First-principles data

According to r2SCAN+U, by a search for non-collinear orders, MnFeF$_{6}$ (manganese iron fluoride) (P$\bar{3}$, No. 147) has a net magnetic moment (non-collinear calculation) of 3.46 μB per formula unit.
At the r2SCAN, by a search for non-collinear orders level, Co9Si (R-3m) shows a net magnetic moment (non-collinear calculation) of 16.27 μB per formula unit.